Computed values

At the r2SCAN meta-GGA level, a (10$\bar{1}$1) slab of Na$_{12}$Sr$_2$Ca(CN$_2$)$_9$ (P$\bar{3}$m1, No. 164) (remark: may be polar) shows a surface energy σ of 0.73 J m⁻².
At the r2SCAN meta-GGA level, the (11-23) surface of Be5B12 (R3m) shows a surface energy σ of 1.80 J m⁻².
At the r2SCAN meta-GGA level, a (211) slab of Pr$_2$BC$_2$ (I4/mmm, No. 139) shows a surface energy σ of 1.15 J m⁻².
At the r2SCAN meta-GGA level, a (100) slab of pyrite-type OsS$_2$ (Pa$\bar{3}$, No. 205) (top layer S, then Os) shows a surface energy σ of 1.50 J m⁻².
According to r2SCAN meta-GGA, the (10-10) surface of La8Ti8NbSb7O48 (P312) (remark: may be polar) has a surface energy σ of 1.55 J m⁻².
At the r2SCAN meta-GGA level, the (107) surface of Re2IrAl2 (I4/mmm) shows a surface energy σ of 2.81 J m⁻².
At the r2SCAN meta-GGA level, a (112) slab of Sr$_2$Pt$_3$AuGa$_4$ (P$\bar{4}$m2, No. 115) (top layer PtGa, then Sr$_2$PtAuGa$_2$) shows a surface energy σ of 0.89 J m⁻².
At the r2SCAN+rVV10 level, the (11-2) surface of Ca2Si5N8 (Cc) (remark: may be polar) shows a surface energy σ of 2.30 J m⁻².